DFT results

With r2SCAN with HSE06 band edges, we obtain for a native oxygen interstitial (O_i) in scheelite-type lanthanum orthoarsenate a charge-state transition level (+2/+1) referenced to the VBM of 1.18 eV, a charge-state transition level (+2/+1) under the CBM of 5.09 eV, a charge-state transition level (+1/0) referenced to the VBM of 1.34 eV, a donor ionization energy (+1/0) of 4.94 eV, a charge-state transition level (0/-2) referenced to the VBM of 3.12 eV and a charge-state transition level (0/-2) under the CBM of 3.15 eV.
With HSE06 hybrid DFT, we obtain for a tellurium dopant on a bismuth site (Te_Bi) in half-Heusler BiDyPd (remark: further charges may be stable; 4f levels left out) a charge-state transition level (+1/0) referenced to the VBM of 0.24 eV and a donor ionization energy (+1/0) of 0.00 eV.
With HSE06 hybrid DFT, we obtain for hydrogen at an interstitial site (H_i) in perovskite strontium hafnium sulfide a charge-state transition level (+1/-1) referenced to the VBM of 2.20 eV and a charge-state transition level (+1/-1) under the CBM of 0.12 eV.
With r2SCAN+rVV10 with HSE06 band edges, we obtain for Mn substituting for Y in Y4GeTe4 (No. 12) (Wyck. 4i, x/a = 0.41, y/b = 0, z/c = 0.09) an acceptor ionization energy (0/-1) of 0.03 eV and a charge-state transition level (0/-1) under the CBM of 0.14 eV.